formula  symmetry  case  theory  remark  result
amorphous Zn41Sn32Ga27 oxide  -  -  r2SCAN+rVV10  a learned potential made the glass  high-frequency relative permittivity (ε_∞) 4.01; static permittivity ε_s 13.5
CaTi(SO4)3  R3c  conduction electrons  r2SCAN + spin-orbit coupling  The electrons are so heavy that they may hop rather than move in bands, which the calculation assumes  thermopower S with 1e+18 carriers/cm³ at 900 K -819 μV/K; thermopower S with 1e+19 carriers/cm³ at 900 K -621 μV/K; thermopower S with 1e+20 carriers/cm³ at 900 K -422 μV/K; thermopower S with 1e+21 carriers/cm³ at 900 K -222 μV/K
Hf8C5  R-3m  -  r2SCAN  -  (ρλ)_max (worst transport axis) 32.4 ×10⁻¹⁶ Ω m²
ordered Cd0.25Hg0.5Zn0.25S  C2  -  r2SCAN  -  E − E(I-42m ordering) -0.998 meV/atom
Tl3InNp2S6  C2/m  -  r2SCAN+rVV10  -  average partial charge on thallium by Bader partitioning 0.59 e; average partial charge on indium by Bader partitioning 1.41 e; average partial charge on neptunium by Bader partitioning 1.88 e; average partial charge on sulfur by Bader partitioning -1.16 e
Cs2GaBSe4  C2  -  r2SCAN+rVV10  -  electron DOS effective mass 1.7 m_0; N_C (300 K) 5.6e+19 cm^-3; spacing of the two lowest CBs 0.67 eV; hole effective mass 1.9 m_0; hole DOS mass m_dh 3.4 m_0; effective density of states in the valence band at 300 K 1.6e+20 cm^-3
tetragonal perovskite SrZrO3  -  Zr-on-Sr antisite defect (Zr_Sr), growth conditions giving the lowest defect formation energy  r2SCAN with HSE06 band edges  further charges may be stable; The perfect crystal gains by a distortion that a defect or a carrier set off in another calculation, so it is probably unstable at 0 K, and these numbers are for the undistorted form  formation energy at the VBM for charge state +2 -7.05 eV; formation energy at the VBM for charge state +1 -2.54 eV; formation energy at the VBM for charge state 0 2.63 eV
Fm-3m LaN (100)/F-43m GaP (100), fit 2  -  -  r2SCAN+rVV10  -  minimum distance across the interface d_min 1.72 Å; dipole-induced potential shift at the interface -3.88 eV
La5Ir2Pt2  Cmce  -  r2SCAN  -  interband contribution to ε_2 at 0.5 eV 83; interband contribution to ε_2 at 0.75 eV 67; interband contribution to ε_2 at 1 eV 45; interband contribution to ε_2 at 1.25 eV 31; interband contribution to ε_2 at 1.5 eV 24; interband contribution to ε_2 at 2 eV 18
PtSnTe  Pca21  -  r2SCAN  -  d_NN(Pt–Sn) 2.68 Å; d_NN(Pt–Te) 2.73 Å
Cd2V2O7  C2/m  electrons  r2SCAN + spin-orbit coupling  -  (S²σ/τ)_max at T = 300 K 12 ×10¹⁰ W/(m K² s); (S²σ/τ)_max at T = 600 K 27 ×10¹⁰ W/(m K² s); (S²σ/τ)_max at T = 900 K 32 ×10¹⁰ W/(m K² s)
Sc6P2OS3  C2/m  -  r2SCAN  metallic, and in good metals electrons carry most of the heat  B/G ratio 1.44; longitudinal speed of sound 7.45 km/s; shear wave velocity 4.48 km/s; mean acoustic wave velocity 4.95 km/s; Debye characteristic temperature 573 K; minimum lattice thermal conductivity 1.4 W/m·K